First-principles data

formula, symmetry, system, theory, remark, result
AlLaBaO₄, P2₁2₁2₁, electrons, r²SCAN+SOC, -, peak relaxation-time-normalized power factor at 300 K 7.0 ×10¹⁰ W/(m K² s); peak relaxation-time-normalized power factor at 600 K 14 ×10¹⁰ W/(m K² s); peak relaxation-time-normalized power factor at 900 K 16 ×10¹⁰ W/(m K² s)
Ca2InAlS5, Cmc21, holes, r²SCAN+SOC, -, peak relaxation-time-normalized power factor at 600 K 24 ×10¹⁰ W/(m K² s); peak relaxation-time-normalized power factor at 900 K 33 ×10¹⁰ W/(m K² s)
SnSr₂Te₂S₂, P2₁/m, holes, HSE06+SOC, -, peak relaxation-time-normalized power factor at 300 K 3.0 ×10¹⁰ W/(m K² s); peak relaxation-time-normalized power factor at 600 K 8.1 ×10¹⁰ W/(m K² s); peak relaxation-time-normalized power factor at 900 K 13 ×10¹⁰ W/(m K² s)
strontium hydride bromide, P4/nmm, holes, HSE06+SOC, -, "max. power factor/τ (Seebeck magnitude ≥ 100 μV/K, T = 300 K) 5.0 ×10¹⁰ W/(m K² s)"
CdPbOCl₂, P2₁/c, electrons, HSE06+SOC, -, peak relaxation-time-normalized power factor at 300 K 6.5 ×10¹⁰ W/(m K² s); peak relaxation-time-normalized power factor at 600 K 14 ×10¹⁰ W/(m K² s); peak relaxation-time-normalized power factor at 900 K 18 ×10¹⁰ W/(m K² s)
gold monosulfide, C2/m, electrons, r²SCAN+SOC, "The undoped crystal's own electrons and holes change the coefficient by 10 μV/K or more up to 10¹⁸ per cm³ at 600 K and up to 10¹⁹ at 900 K, and the second set's often at heavier doping and lower temperature too. Those values hang on the gap, and on giving electrons and holes the same relaxation time. r2SCAN usually makes a gap too narrow. HSE06 gives these bands a gap of 1.00 eV", peak relaxation-time-normalized power factor at 300 K 12 ×10¹⁰ W/(m K² s); peak relaxation-time-normalized power factor at 600 K 28 ×10¹⁰ W/(m K² s); peak relaxation-time-normalized power factor at 900 K 47 ×10¹⁰ W/(m K² s)
Sr3Ga3Ge2NbO14, P321, holes, r²SCAN+SOC, "The holes are so heavy that they may hop rather than move in bands, which the calculation assumes", peak relaxation-time-normalized power factor at 300 K 13 ×10¹⁰ W/(m K² s); peak relaxation-time-normalized power factor at 600 K 13 ×10¹⁰ W/(m K² s); peak relaxation-time-normalized power factor at 900 K 12 ×10¹⁰ W/(m K² s)
Bi₂HoO₄Br, P4/mmm, holes, r²SCAN+SOC, -, "max. power factor/τ (Seebeck magnitude ≥ 100 μV/K, T = 300 K) 13 ×10¹⁰ W/(m K² s)"